Simulation summary

With r2SCAN+U, we obtain for AlFeSrO4 (I-4, #82) (remark: without LO-TO splitting) a maximum zone-center phonon frequency (no LO-TO splitting) of 788 cm⁻¹. Calculations on InScS2 (R-3m, #166) with r2SCAN yield a modulus of rigidity of 29.6 GPa, a tensile modulus of 74.7 GPa, a Poisson ratio of 0.26, a mass density of 4.10 g/cm^3, an incompressibility K of 52.6 GPa and a universal anisotropy index A^U of 0.67. With r2SCAN, we obtain for AlSr2O4 (I4/mmm, #139) a 4d-projected local density of states at the Fermi level per eV per strontium atom of 0.041, a 3p-projected local density of states at the Fermi level per eV per aluminum atom of 0.004 and a 2p-projected local density of states at the Fermi level per eV per oxygen atom of 0.53. With r2SCAN+U, we obtain for MoW4O12 (P1, #1) a B0 of 170 GPa. With r2SCAN+rVV10, we obtain for KLaS4 (P4/nbm) an EFG Vzz (K) of -0.75 ×10²¹ V/m², an EFG asymmetry parameter η at the K site of 0.00, an absolute value of the nuclear quadrupole coupling constant of potassium of 1.10 MHz, a highest ν_NQR(K) of 0.550 MHz, an EFG Vzz (La) of 1.85 ×10²¹ V/m² and an EFG asymmetry parameter η at the La site of 0.00. Calculations on InAsSe3 (Cmc21, #36) with HSE06 yield a calculated direct gap Eg^dir of 1.77 eV and a calculated Eg^SOC of 1.12 eV. With vdW-DF2, we obtain for Mn2VSi (P4/mmm, #123) a μ_orb of the most magnetic element of 0.013 μ_B. With r2SCAN, we obtain for LuPtP (P-6m2) an ε2^inter(3 eV) of 8.1 and an ε2^inter(5 eV) of 9.4. Calculations on CoCO3 (R-3c) (at 300 K) with r2SCAN+U yield a Λ_median of heat-carrying phonons of 19 nm, a median group velocity of heat-carrying phonons of 3.5 km s⁻¹ and a median phonon lifetime (heat-carrying modes) of 4.9 ps. Calculations on titanium dioxide (C2/m, #12) with r2SCAN yield a stiffness coefficient c44 of 77.2 GPa, a stiffness coefficient c55 of 30.9 GPa, a stiffness coefficient c66 of 123 GPa, a stiffness coefficient c15 of -25.7 GPa, a stiffness coefficient c25 of -16.3 GPa and a stiffness coefficient c35 of 3.5 GPa. With r2SCAN+rVV10 with HSE06 band edges, we obtain for cubic zinc ferrite (100) with a cubic lead sulfide (100) overlayer a hole barrier from the film into the substrate of 2.11 eV. Calculations on Y4As2PS (P2/m, #10) with r2SCAN yield a reflectivity for light of wavelength 450 nm of 33 %, a reflectivity for light of wavelength 550 nm of 30 %, a reflectivity for light of wavelength 633 nm of 27 % and a reflectivity for light of wavelength 650 nm of 27 %.